1. stannite Cu2ZnSiTe4 (I-42m): r2SCAN+rVV10 γ$_{min}$ for Γ-point modes with ω > 50 cm⁻¹ -1.52, −∂ln ω/∂ln V of the highest-frequency phonon at Γ 1.15, pressure coefficient of the highest-frequency Raman mode 6.74 cm⁻¹ per GPa, dω/dP of the highest-frequency Γ-point mode 6.74 cm⁻¹ per GPa, highest Γ-point phonon frequency without LO–TO splitting 352 cm⁻¹, bulk modulus under hydrostatic pressure 60 GPa